Calculated properties

At the r2SCAN+rVV10 level, the (01-18) surface plane of Bi2NiMgY in R3m, no. 160 (no spin) shows a surface energy of 0.9 J/m^2.
At the r2SCAN level, the (10-10) surface of CsK2 in P63/mmc (ending in Cs2K over 2 K) shows a surface energy of 0.1 J/m^2.